DFT results

Task: estimate the HSE06 hybrid DFT result for RbTlW2O8 (space group P-3m1).
Answer: calculated band gap 4.85 eV

Q: What does MACE-MPA-0 (machine-learned potential) give for In4NAs3 (space group P3m1) (under 3 GPa pressure)?
A: The lowest optical phonon frequency at Γ (imaginary shown as negative) is 29.28 1/cm.

Q: What does r²SCAN+rVV10 give for AgZn3InS5 (space group C222_1)?
A: The enthalpy of formation is -0.79 eV/atom.

Task: estimate the r²SCAN+U result for Cr2Ti3Nb(PO4)6 (space group P1).
Answer: enthalpy of formation -2.67 eV/atom